Simulation summary

compound & symmetry & case & method & result & experiment \\
\hline
NiAgB2Br8 & P-3m1 & - & PBEsol+DMFT & computed energy gap 2.50 eV & - \\
SrCaNBr & #186 & - & r²SCAN+D4 & electron effective mass m* 0.71 m_0 & - \\
AgSbS$_{2}$ & #62 & - & r²SCAN+rVV10 & E$_{form}$ -0.24 eV per atom & AgSbS2 (phase not stated): formation enthalpy -103 kJ/mol (298 K, EMF) \\
Sc$_{4}$SiAsTe$_{2}$ & #10 & - & r²SCAN & shear modulus of elasticity 49.8 GPa; elastic modulus 123 GPa; Poisson's ratio 0.23; crystal density 4.85 g/cm^3; inverse volume compressibility 75.8 GPa; universal elastic anisotropy (A$_{U}$) 0.40 & - \\
CaIr$_{2}$ & #194 & - & r²SCAN & bulk modulus K 184 GPa & - \\
Hf$_{2}$CP & #194 & - & r²SCAN & rms displacement of Hf along c at 298 K 0.051 Å; rms displacement of Hf perpendicular to c at 298 K 0.056 Å; rms displacement of C along c at 298 K 0.065 Å; rms displacement of C perpendicular to c at 298 K 0.063 Å; rms displacement of P along c at 298 K 0.055 Å; rms displacement of P perpendicular to c at 298 K 0.061 Å & - \\
Ti2Ni2AlBi & I-42d & Bi-site vacancy, at the allowed chemical potentials that minimize its formation energy & r²SCAN with HSE06 band edges & E$_{form}$ at the VBM (q = +1) 3.64 eV; E$_{form}$ at the VBM (q = 0) 4.10 eV; E$_{form}$ at the VBM (q = -3) 6.28 eV & - \\
MgVNi6 & P4/mmm & - & r²SCAN & real dielectric function ε$_{1}$(633 nm) -16; imaginary permittivity ε″ at 633 nm 41 & - \\
C$_{17}$H$_{12}$N$_{2}$O & #2 & - & r²SCAN+rVV10 shifted to the HSE06 gap & energy at which direct absorption first reaches 10 per micrometre 3.14 eV; direct absorption coefficient at 589 nm 0.00 per μm; theoretical maximum power conversion efficiency of a 0.5 μm thick solar cell from direct absorption 5.2 % & - \\
TmCrTeO$_{6}$ & #163 & - & r²SCAN+U and HSE06 & optical permittivity ε$_{opt}$ 3.82; ε$_{0}$ − ε$_{∞}$ 7.83; index of refraction (n) 1.95; birefringence 0.161; reflectance R (hν < E$_{g}$) 0.104; electronic polarizability volume 12.4 Å³ per formula unit & - \\
Ag2CrO4 & Pnma & - & r²SCAN & C44 5.1 GPa; C55 14.6 GPa; C66 6.5 GPa & - \\
Ba$_{2}$AuAlO$_{4}$ & #123 & - & DD-r²SCANH & computed lowest direct bandgap 3.712 eV & - \\
Ag$_{2}$CdGeTe$_{2}$Se$_{2}$ & #5 & F dopant on a Te site, under the most favorable growth conditions for the defect & r²SCAN+rVV10 with HSE06 band edges & E$_{form}$ (E$_{F}$ at midgap) 1.30 eV & - \\
Sc$_{6}$Ga$_{2}$O & #225 & - & r²SCAN & Wulff shape elongation 1; equilibrium crystal shape (ECS) flatness 1; area fraction of the dominant facet family in the Wulff shape 42 %; average surface energy of the equilibrium crystal shape 1.24 J/m²; energy of formation of a 5 nm nanocrystal -0.864 eV per atom; sphericity Ψ of the equilibrium particle shape 0.96 & - \\
MgZrNi$_{2}$Sb$_{2}$ & #122 & - & r²SCAN & zirconium 4d occupation number per atom 3.2; centre of gravity of the occupied Zr 4d states with respect to the top of the valence band -2.78 eV; nickel 3d occupation number per atom 9.0; centre of gravity of the occupied Ni 3d states with respect to the top of the valence band -2.38 eV; antimony 5s occupation number per atom 1.6; centre of gravity of the occupied Sb 5s states with respect to the top of the valence band -10.39 eV & - \\
ScW2 & Fd-3m & (111) surface & r²SCAN & E$_{surf}$ 2.60 J/m² & - \\